Calculated properties

r2SCAN meta-GGA gives VSi in No. 38 a unit cell volume (Z = 2) of 51.68 Å³. r2SCAN meta-GGA gives Mn3Fe3Ga2 in No. 47 a unit cell volume of 104.5 Å³, a number of atoms in the cell of 8 and a volume per atom of 13.06 Å³. r2SCAN meta-GGA gives Cd5Se3Te2 in No. 44 a unit cell volume of 625.4 Å³ and a number of formula units Z of 2. DFT (PBE) gives infinite-layer CaCoO2 in No. 123 a unit cell volume of 47.09 Å³, a number of atoms in the cell of 4 and a volume per atom of 11.77 Å³. MACE-MPA-0 (machine-learned potential) gives SmPdGa3 in No. 119 a unit cell volume of 189.5 Å³, a number of atoms in the cell of 10 and a volume per atom of 18.95 Å³. r2SCAN+U gives CaMoF6 in No. 132 a unit cell volume of 213.0 Å³ and a number of formula units Z of 2. HSE06 hybrid DFT predicts that Hg2SiS4 in No. 121 has a unit cell volume (14 atoms) of 350.0 Å³. r2SCAN+D4 gives zinc metaborate (ZnB2O4) in No. 5 a unit cell volume of 134.3 Å³ and a number of atoms in the cell of 14. r2SCAN meta-GGA predicts that Y5Pd2 in No. 15 has a unit cell volume of 773.4 Å³ and a number of atoms in the cell of 28. B3LYP predicts that Ru2TiSi in No. 225 has a unit cell volume of 216.6 Å³ and a number of atoms in the cell of 16. DFT (PBEsol) gives Ti3C2Ta in P63/mmc a unit cell volume of 151.7 Å³, a number of formula units Z of 2 and a volume per atom of 12.64 Å³. r2SCAN meta-GGA gives perovskite YTiO3 in Pnma a unit cell volume of 230.0 Å³, a number of formula units Z of 4 and a volume per atom of 11.50 Å³. BEEF-vdW gives Zn4Se3Te in No. 25 (remark: doubtful: it relaxed to a cell whose proportions differ from the given one's by over 8%) a unit cell volume of 217.3 Å³ and a number of formula units Z of 1. HSE06 hybrid DFT predicts that Ta2W2Al in No. 139 has a unit cell volume of 165.7 Å³ and a number of atoms in the cell of 10. GFN1-xTB (tight binding) gives fcc palladium a unit cell volume of 63.31 Å³ and a number of atoms in the cell of 4. DFT (PBEsol) predicts that Mg3SSeTe in No. 156 has a unit cell volume of 325.1 Å³, a number of atoms in the cell of 12 and a volume per atom of 27.09 Å³. r2SCAN meta-GGA predicts that La5Ni2Ge in No. 140 has a unit cell volume (Z = 4) of 852.2 Å³ and a volume per atom of 26.63 Å³. DFT (PBE) predicts that KF in Fm-3m has a unit cell volume of 159.4 Å³, a number of formula units Z of 4 and a volume per atom of 19.93 Å³. DFT-LDA gives Hg3SSe2 in No. 9 a unit cell volume (Z = 4) of 647.0 Å³. SevenNet-0 (machine-learned potential) gives CsKS2 in Imm2 a unit cell volume of 323.9 Å³ and a number of formula units Z of 2. PET-OMat-S (machine-learned potential) predicts that GaAl2P3 in No. 31 has a unit cell volume of 250.5 Å³, a number of formula units Z of 2 and a volume per atom of 20.88 Å³. r2SCAN+rVV10 predicts that LaAsO3 in No. 11 has a unit cell volume of 139.9 Å³ and a number of formula units Z of 2. r2SCAN+rVV10 predicts that SrLaCuTe3 in Cmcm has a unit cell volume (24 atoms) of 757.7 Å³ and a volume per atom of 31.57 Å³. SevenNet-0 (machine-learned potential) gives WC-type hafnium nitride a unit cell volume (2 atoms) of 23.97 Å³. r2SCAN meta-GGA gives LiSrLa2AsS3 in Pmn21 a unit cell volume of 428.5 Å³ and a number of atoms in the cell of 16. optB86b-vdW gives Nb3S2 in No. 139 a unit cell volume (10 atoms) of 171.1 Å³. PET-MAD-S 1.6 (machine-learned potential) gives MgSiPAs in No. 24 a unit cell volume (Z = 4) of 354.6 Å³. DFT (PBEsol) predicts that Co5NiAl6 in No. 65 has a unit cell volume of 272.2 Å³ and a number of formula units Z of 2. r2SCAN meta-GGA gives Ac3Pt4Si in No. 174 a unit cell volume (Z = 1) of 210.2 Å³ and a volume per atom of 26.28 Å³. PET-MAD-S 1.6 (machine-learned potential) predicts that In2TeSe in No. 46 has a unit cell volume (16 atoms) of 494.9 Å³. DFT (PBEsol) gives W3Zr2Si4 in C2/m a unit cell volume (Z = 2) of 280.3 Å³. DFT (PBEsol) predicts that potassium hexafluororuthenate(V) (KRuF6) in No. 166 has a unit cell volume (hexagonal axes, 24 atoms) of 363.4 Å³.